Calculated properties

| Compound | Symmetry | Method | Remark | Result |
|---|---|---|---|---|
| Ba2SnO2Se2 | I4/mmm | r²SCAN | - | conventional cell volume (14 atoms) 316.1 Å³; volume per atom 22.58 Å³ |
| MoAlB MAB phase | Cmcm | r²SCAN | - | conventional cell volume (12 atoms) 138.6 Å³; volume per atom 11.55 Å³ |
| Y2ScBN4 | Cm | LDA | - | conventional cell volume (Z = 2) 238.9 Å³ |
| B2NP | P-4m2 | PET-OMAD-S (machine-learned potential) | - | conventional cell volume (4 atoms) 34.62 Å³ |
| manganese aluminum germanide | I4mm | rSCAN | - | conventional cell volume 76.43 Å³; number of formula units Z 2; volume per atom 12.74 Å³ |
| Sc2Co4MgZn | Amm2 | r²SCAN | doubtful: the cells may be in different spin or electronic states, so their differences needn't come from the stated change | conventional cell volume 215.1 Å³; number of atoms in the cell 16 |
| NbVO5 | Pmn21 | r2SCAN+D3(BJ) | - | conventional cell volume (Z = 2) 182.1 Å³ |
| BaIn2P2 | P21/m | r²SCAN | - | conventional cell volume 555.0 Å³; number of formula units Z 4 |
| Th7Au3 | P63mc | r²SCAN | - | conventional cell volume (20 atoms) 592.8 Å³ |
| TiMoC2 | R3m | r²SCAN | - | conventional cell volume (hexagonal axes, Z = 3) 123.2 Å³ |
| TiTaMo6 | P4/mmm | EAM (force field) | - | conventional cell volume (Z = 1) 128.3 Å³ |
| PtNi2 | Cmcm | PET-OMat-S (machine-learned potential) | - | conventional cell volume (Z = 4) 150.2 Å³; volume per atom 12.52 Å³ |
| SnCd3S4 | I-42m | LDA | - | conventional cell volume (16 atoms) 416.9 Å³ |
| PbAl2GeO6 | R-3 | r2SCAN+rVV10 | - | conventional cell volume (hexagonal axes, 60 atoms) 711.6 Å³; volume per atom 11.86 Å³ |
| Sr8Te3Se3 | C2/m | r²SCAN | - | conventional cell volume 1068 Å³; number of formula units Z 2 |
| Ba2Sr2Ni8V7MoO32 | C2 | r2SCAN+U | - | conventional cell volume (Z = 2) 1263 Å³ |